Computed values

r2SCAN+U gives Cs5Ce2F12 (space group C2/m) an electrons per atom (filled shells, Cs 5p) of 5.9, a band centre from the Fermi level (filled shells, Cs 5p) of -8.13 eV, an electrons per atom (filled shells, Ce 5d) of 1.1, a band centre from the Fermi level (filled shells, Ce 5d) of -4.99 eV, an electrons per atom (filled shells, Ce 4f) of 0.9 and a band centre from the Fermi level (filled shells, Ce 4f) of -1.63 eV.